Computed values

Calculations on the (20-1) facet of IrCu2O5 (#15) with r²SCAN yield a surface energy of 0.93 J m⁻².
With r²SCAN, we obtain for HfMgY2N (#123) a nearest-neighbour Hf–N distance of 2.20 Å, a nearest-neighbour Y–N distance of 2.46 Å and a nearest-neighbour Y–Mg distance of 3.30 Å.
Calculations on Ag6S2F3 (#2) with r²SCAN yield a Fermi-level DOS projected onto Ag 4d orbitals (per eV per Ag atom) of 0.26, a Fermi-level DOS projected onto S 3p orbitals (per eV per S atom) of 0.76 and a Fermi-level DOS projected onto F 2p orbitals (per eV per F atom) of 0.13.
Calculations on Ga3ZnMg12 (#123) with r²SCAN yield a worst-axis ρ_0λ of 13.0 ×10⁻¹⁶ Ω m².